Formula	Space group	Method	Remark	Result
Cr1 Hf2 In1	P4/mmm	DFT-HSE06	-	unit cell volume (4 atoms) 76.45 Å³
BiO₂ (bismuth tetroxide)	C2/c	r2SCAN+U+rVV10	-	cell volume (24 atoms) 335.8 Å³; volume per atom 13.99 Å³
Ba1 La2 O6 Sn1	R3	MACE-MPA-0 (machine-learned potential)	-	unit cell volume (hexagonal axes) 524.1 Å³; number of formula units Z 3; volume per atom 17.47 Å³
B16 Mn1 Re7	P-6m2	DFT-r2SCAN	-	volume of the unit cell 214.3 Å³; number of formula units Z 1
Ca1 Mn1 O8 S2	C2/m	optB88-vdW	-	volume of the unit cell 307.1 Å³; number of formula units Z 2; volume per atom 12.80 Å³
Ge1 Ir1 Ta1	P-42m	r2SCAN+D3(BJ)	-	unit cell volume (12 atoms) 216.9 Å³; volume per atom 18.07 Å³
CrP	Cmcm	PET-OMat-S (machine-learned potential)	-	unit-cell volume 95.10 Å³; number of atoms in the cell 8
Pd12 Pt3 Rh1	P4/mmm	DFT-r2SCAN	-	volume of the unit cell (Z = 1) 239.2 Å³; volume per atom 14.95 Å³
Cu1 Ga2 Li1 S2 Se2	C2	PET-OMAD-S+D3(BJ) (machine-learned potential)	-	unit cell volume 313.8 Å³; number of formula units Z 2; volume per atom 19.61 Å³
Ag4 As1 Hg4 O16 V3	P2	DFT-r2SCAN	-	unit-cell volume 404.9 Å³; number of formula units Z 1
Ca2Sb	P4/nmm	DFT-HSE06	-	cell volume V (Z = 2) 189.9 Å³
BeCr2O4	Fd-3m	r2SCAN+U	-	cell volume (Z = 8) 496.2 Å³
SrNi4Ge6	I-42m	DFT-r2SCAN	-	volume of the conventional unit cell 354.4 Å³; number of atoms in the cell 22; volume per atom 16.11 Å³
In₆S₇ (hexaindium heptasulfide)	P2₁/m	revPBE+D3	-	conventional cell volume 583.7 Å³; number of formula units Z 2
ordered Ge₀.₇₅Si₀.₂₅O₂	C2/m	rigid-ion Morse (force field)	-	unit cell volume (24 atoms) 219.3 Å³
B5 Pd1 Pt8	C2/m	DFT-r2SCAN	-	unit cell volume 360.1 Å³; number of formula units Z 2
Al1 As1 N1 Sb1	P3m1	MACE-MPA-0 (machine-learned potential)	-	conventional cell volume 81.41 Å³; number of atoms in the cell 4
HfRuIrSi2	I-4m2	DFT-r2SCAN	-	volume of the conventional unit cell 153.2 Å³; number of atoms in the cell 10
HfTaGe4	C2/m	HISS	-	cell volume 201.5 Å³; number of atoms in the cell 12; volume per atom 16.79 Å³
Hf3TiIr4	Imm2	DFT-r2SCAN	-	unit cell volume (16 atoms) 268.0 Å³
LaPb3	R-3m	DFT-HSE06	-	unit cell volume (hexagonal axes, 12 atoms) 361.3 Å³
Hf2 Ni7 Si5	I4/mmm	DFT-r2SCAN	-	unit cell volume (Z = 2) 350.6 Å³
Br1 Ge1 Sr1	R-3m	HISS	-	unit cell volume (hexagonal axes) 577.1 Å³; number of formula units Z 6
Br2 Cs5 S4 Ta1	Amm2	r2SCAN+rVV10	-	volume of the conventional unit cell (Z = 2) 988.8 Å³; volume per atom 41.20 Å³
ZrTa3C4	Pm-3m	PET-OMAD-S (machine-learned potential)	-	unit cell volume 90.33 Å³; number of formula units Z 1
NaN3	I4/mcm	DFT-PBEsol	-	unit cell volume (16 atoms) 199.8 Å³; volume per atom 12.49 Å³
Cu3 S2	Pn-3m	DFT-r2SCAN	-	volume of the conventional unit cell (Z = 2) 156.4 Å³
Pt1 S2 Se2 Sn1	P3m1	PBE+D3(BJ)	-	unit cell volume 128.1 Å³; number of atoms in the cell 6
Co1 Na2 O8 V3	R3c	PBE+U	-	unit cell volume (hexagonal axes) 989.5 Å³; number of formula units Z 6
palmierite-type Ba3Nb2O8	R-3m	DFT-r2SCAN	-	volume of the unit cell (hexagonal axes) 679.8 Å³; number of atoms in the cell 39
Hg1 P2	P6₃/mmc	DFT-r2SCAN	doubtful: it relaxed to a cell whose proportions differ from the given one's by over 8%	conventional cell volume (Z = 2) 141.7 Å³
ordered Rb₀.₅Li₀.₅F	C2/c	DFT-r2SCAN	-	volume of the unit cell (32 atoms) 497.6 Å³